Simulation summary

r²SCAN predicts that Ni3Ir2Co5 [P3m1] (remark: another spin order may be lower) has a total magnetic moment of 12.94 μB per formula unit. HSE gives CrGa2Sb2 [Ibam] (remark: other calculations of this phase find no net moment) a total magnetic moment of 2.03 μB per formula unit. r²SCAN predicts that Cs3AsCl6 [R-3c] has a total magnetic moment of 0.00 μB per formula unit. r2SCAN+rVV10 gives NaLiMn3O6 [C2] (remark: another spin order may be lower) a total magnetic moment of 5.00 μB per formula unit. r²SCAN predicts that RbPuO4 [Pmmm] has a total magnetic moment of 0.01 μB per formula unit. r²SCAN predicts that UNi2P2 [I4/mmm] has a total magnetic moment of 0.00 μB per formula unit. GGA-PBE gives RhSn4 [Fd-3m] a total magnetic moment of 0.00 μB per formula unit. mBEEF gives MnRuPtAl [F-43m] (remark: other calculations of this phase find no net moment) a total magnetic moment of 4.08 μB per formula unit. r²SCAN gives LaYSnI2 [P2/m] a total magnetic moment of 0.00 μB per formula unit. rMS-RPBEl predicts that Fe4NiAl5 [P4/mmm] (remark: another spin order may be lower) has a total magnetic moment of 1.89 μB per formula unit. r²SCAN gives La2CeYTi2O10 [Pm] (remark: the magnetic order is undecided) a total magnetic moment of 0.00 μB per formula unit. r²SCAN gives LiFe3Co3AsP3 [P-6m2] a total magnetic moment of 0.00 μB per formula unit.